CaSc (space group P4/nmm) by r2SCAN → unscreened Drude plasma frequency ħω_p 2.57 eV, minimum unscreened ħω_p over polarizations 1.38 eV, lowest plasmon energy ħω_pl 10.54 eV, Q_LSP (−ε′/ε″) at 633 nm 0.93, αs (opaque sample) 38 %, luminous transmittance of a 10 nm thick film 48 %
YPt5 (space group Cmmm) by r2SCAN → unscreened Drude plasma frequency ħω_p 4.52 eV, minimum unscreened ħω_p over polarizations 3.90 eV, lowest plasmon energy ħω_pl 12.84 eV, Q_LSP (−ε′/ε″) at 633 nm 0.10, αs (opaque sample) 37 %, luminous transmittance of a 10 nm thick film 20 %
AgAu3InGa (space group P21/m) by r2SCAN → unscreened Drude plasma frequency ħω_p 6.48 eV, minimum unscreened ħω_p over polarizations 6.06 eV, lowest plasmon energy ħω_pl 10.34 eV, Q_LSP (−ε′/ε″) at 633 nm 1.2, αs (opaque sample) 22 %, luminous transmittance of a 10 nm thick film 23 %
Mg2Ag4Zn (space group Cmmm) by r2SCAN → unscreened Drude plasma frequency ħω_p 6.93 eV, minimum unscreened ħω_p over polarizations 5.83 eV, lowest plasmon energy ħω_pl 7.76 eV, Q_LSP (−ε′/ε″) at 633 nm 2.2, αs (opaque sample) 18 %, luminous transmittance of a 10 nm thick film 36 %
CaIr2Al2 (space group P4/mbm) by r2SCAN → unscreened Drude plasma frequency ħω_p 4.71 eV, minimum unscreened ħω_p over polarizations 4.64 eV, lowest plasmon energy ħω_pl 18.12 eV, Q_LSP (−ε′/ε″) at 633 nm 0.17, αs (opaque sample) 48 %, luminous transmittance of a 10 nm thick film 35 %
La2Tc2Br (space group P63/mmc) by r2SCAN+rVV10 → unscreened Drude plasma frequency ħω_p 2.03 eV, minimum unscreened ħω_p over polarizations 0.57 eV, lowest plasmon energy ħω_pl 10.71 eV, αs (opaque sample) 52 %, luminous transmittance of a 10 nm thick film 34 %, spectral width of the indefinite-permittivity range 0.00 eV
Y4Se7 (space group P-42m) by r2SCAN → unscreened Drude plasma frequency ħω_p 4.02 eV, minimum unscreened ħω_p over polarizations 0.69 eV, lowest plasmon energy ħω_pl 1.70 eV, energy width of the transparent range above the plasmon 0.44 eV, αs (opaque sample) 60 %, luminous transmittance of a 10 nm thick film 82 %
Ta2V3Si (space group P63/mmc) by r2SCAN → unscreened Drude plasma frequency ħω_p 3.46 eV, minimum unscreened ħω_p over polarizations 3.13 eV, lowest plasmon energy ħω_pl 8.63 eV, Q_LSP (−ε′/ε″) at 633 nm 0.08, αs (opaque sample) 39 %, luminous transmittance of a 10 nm thick film 18 %